Simulation summary

r2SCAN + SOC predicts that electrons in YCu2ScTe4 (space group P2/m) (remark: The undoped crystal's own electrons and holes change the coefficient by 10 μV/K or more up to 10¹⁸ per cm³ at 300 K, up to 10¹⁹ at 600 K and up to 10²⁰ at 900 K, and the second set's often at heavier doping and lower temperature too. Those values, of which some even have their sign reversed, hang on the gap, and on giving electrons and holes the same relaxation time. r2SCAN usually makes a gap too narrow. HSE06 gives these bands a gap of 0.49 eV) has a S (300 K, doping 1e+18 cm⁻³) of -238 uV/K, a S (300 K, doping 1e+19 cm⁻³) of -183 uV/K, a S (300 K, doping 1e+20 cm⁻³) of -62 uV/K and a S (300 K, doping 1e+21 cm⁻³) of -61 uV/K.

r²SCAN gives HfZrRh (space group #123) a bare Drude plasma energy of 4.09 eV, a minimum principal-axis bare plasma energy ħω_p,min of 3.56 eV, a lowest plasmon energy of 12.73 eV, a total solar absorptance of an opaque surface of 41 %, a fraction of daylight transmitted by a 10-nm-thick film of 17 % and an energy width ΔE of the hyperbolic window of 0.00 eV.

r²SCAN gives Mo₂P₃ (space group #187) an elastic tensor component C11 of 266 GPa, an elastic tensor component C12 of 88.8 GPa, an elastic tensor component C13 of 130 GPa, an elastic tensor component C33 of 471 GPa and an elastic tensor component C44 of 112 GPa.

HSE06 predicts that Sr₂NiH₅ (space group #107) has a calculated minimum direct energy gap of 0.94 eV.

HSE06 + SOC gives Mg2HgTe3 (space group Cc) a thermopower S (undoped, best-conducting direction, 900 K) of -621 uV/K, an intrinsic thermopower along the second most conductive direction at 900 K of -585 uV/K and an intrinsic Seebeck coefficient along the least conductive principal axis at 900 K of -627 uV/K.

HSE06 predicts that TlCuCrCl6 (space group C2) has a calculated band gap of 2.3 eV.

WC+SOC predicts that antifluorite Mg₂Pb (remark: doubtful) has a D(E) averaged from about 0.2 eV below to about 0.2 eV above EF of 0.149 states/eV per atom.

r2SCAN+rVV10 with HSE06 band edges predicts that a film of orthorhombic SrCaSn (100) on rhombohedral AlF₃ (01-12) has a valence band discontinuity ΔEv (positive if higher in SrCaSn) of 9.94 eV and a conduction band discontinuity ΔEc (positive if higher in SrCaSn) of -0.19 eV.

r²SCAN gives Cr₂Ni₅Ru (space group #71) a bare Drude plasma energy of 4.22 eV, a minimum principal-axis bare plasma energy ħω_p,min of 4.13 eV, a plasmonic FOM (−Re ε/Im ε) at 633 nm of 0.22, a total solar absorptance of an opaque surface of 32 %, a fraction of daylight transmitted by a 10-nm-thick film of 14 % and an energy width ΔE of the hyperbolic window of 0.00 eV.

r2SCAN+rVV10 gives CsHgAl2I8 (space group P-3) a size of the spin moment per mercury atom with spin-orbit interaction included of 0.34 μB.

r2SCAN+rVV10 gives C7H6Cl2N4 (space group P21/c) an occupation n_3p per Cl atom of 5.1 and a mean energy of the filled chlorine 3p states measured from the valence band edge of -2.60 eV.

BEEF-vdW gives Ti₂Ag (space group #139) a D(E) averaged from about 0.2 eV below to about 0.2 eV above EF of 0.774 states/eV per atom and an average vF of 3.125 10⁵ m/s.

r2SCAN+rVV10 with HSE06 band edges gives Ni (111) bonded to Y₂O₃ (110) an n-type SBH of 2.43 eV.

r²SCAN predicts that TbZnSn (space group P63/mmc) (remark: 4f levels left out) has a calculated band gap of 0.0 eV.

HSE06 gives RbAuP (space group Cmce) a calculated band gap of 1.3 eV.

PET-MAD-S 1.6 (machine-learned potential) predicts that Hf2PdZn (space group Fm-3m) (remark: without LO-TO splitting) has a highest phonon wavenumber at q = 0 (without LO–TO splitting) of 158 cm^-1.